DFT results

Ca2InGa3Al4 (P-4m2), neutral Ga vacancy (4-fold site), 40-atom cell by GGA-PBEsol → electronic DOS in a window of about ±0.4 eV centered on the Fermi energy 0.301 states/eV per atom
CaBiS2Cl (C2/m) by r²SCAN+rVV10 → hole eff. mass (2° from bc-plane normal) 1.4 m0, hole mass along the b-axis 1.4 m0, hole effective mass mh* at 2° from [001] 12 m0
K4Y3SbSe8 (R-3m) by r²SCAN+rVV10 → vibrational free energy at 50 K 23 meV atom⁻¹, vibrational free energy at 100 K 18 meV atom⁻¹, vibrational free energy at 200 K -6 meV atom⁻¹, vibrational free energy at 298 K -41 meV atom⁻¹, vibrational free energy at 600 K -193 meV atom⁻¹, vibrational free energy at 1000 K -455 meV atom⁻¹
LaBiS3 (P21/m), at 300 K by r²SCAN+rVV10 → κL 2.0 W m⁻¹ K⁻¹, κL (isotopically pure) 2.0 W m⁻¹ K⁻¹, phonon thermal conductivity for a grain size of 100 nm 1.5 W m⁻¹ K⁻¹, lattice component of thermal diffusivity 1.3 mm²/s, CV 1.51 MJ/(m³ K), anharmonic phonon line width in % of frequency (heat-capacity-weighted average) 3.5
InSeS (C2/m) by r²SCAN → cell length a 13.85 Å, lattice constant b 3.868 Å, c-axis length 5.351 Å, D_calc 5.266 g/cm³, mean nearest-neighbour distance 2.540 Å, lattice angle β of the conventional cell 96.34 deg
CaMg6Zn6 (P6/mmm) by r²SCAN → Vzz(Ca) 0.27 ×10²¹ V/m², EFG asymmetry parameter η at the Ca site 0.00, magnitude of e²qQ/h at the Ca site 0.266 MHz, highest-frequency Ca NQR line 0.057 MHz, Vzz(Zn) 0.80 ×10²¹ V/m², EFG asymmetry parameter η at the Zn site 0.44
B8 barium monoxide by r²SCAN, at 300 K with vibrations → vibrationally corrected r²SCAN volume at 300 K 20.88 Å^3/atom
MgHf (P-3m1) by r²SCAN → real relative permittivity (n² − k²) at 633 nm -6.8, imaginary dielectric function ε2(633 nm) 26
orthorhombic lanthanum indium oxide, interstitial H, in the growth that favours it most by r²SCAN with HSE06 band edges → defect formation energy at the valence band maximum (q = +1) -1.54 eV, defect formation energy at the valence band maximum (q = -1) 6.10 eV
LaY3Mo4O14 (P-1) by r²SCAN+U → calculated Eg 0.7 eV
RhZn (Pm-3m) by r²SCAN → rms atomic displacement of rhodium per Cartesian direction at 0 K 0.036 Å, rms atomic displacement of zinc per Cartesian direction at 0 K 0.040 Å
Ti4CrMoNi2 (P4/mmm) by r²SCAN (remark: doubtful: the cells may be in different spin or electronic states, so their differences needn't come from the stated change) → formation energy per atom -0.2 eV per atom
NbPd2 (Immm), +2% uniaxial strain along [100] by HSE → electronic DOS in a window of about ±0.2 eV centered on the Fermi energy 0.475 states/eV per atom, average vF 6.507 10⁵ m/s, strain-induced change in total energy 2.112 meV atom⁻¹, uniaxial tensile stress (negative in compression) 2.432 GPa
CrSnO4 (P21/c) by r²SCAN+U → magnetization 0.36 T
Sr6GeO8 (Fm-3m), electrons by r²SCAN + SOC → thermopower S with 1e+18 carriers/cm³ at 900 K -521 μV/K, thermopower S with 1e+19 carriers/cm³ at 900 K -325 μV/K, thermopower S with 1e+20 carriers/cm³ at 900 K -146 μV/K
LaYCrN4 (P21/m) by r²SCAN + SOC → largest principal value of the undoped σ/τ tensor at 900 K 0.00073 ×10¹⁸ per Ω m s, second-largest principal value of intrinsic σ/τ at 900 K 0.00026 ×10¹⁸ per Ω m s, undoped σ/τ along the least conducting axis at 900 K 0.00015 ×10¹⁸ per Ω m s